Simulation summary

Within r²SCAN+rVV10, AlFeMn (space group No. 194) is found to have a largest atomic moment of 3.47 μB, a magnetisation of 1.74 T, a size of the spin polarisation at Fermi level of 34 % and a lead of parallel spins over the best other order of 18 meV per magnetic atom.
Fe2GeRh5 (space group No. 55) was studied in r2SCAN meta-GGA, where its largest atomic moment equals 3.44 μB, its magnetisation equals 1.07 T, its size of the spin polarisation at Fermi level equals 5 % and its lead of parallel spins over the best other order equals 71 meV per magnetic atom.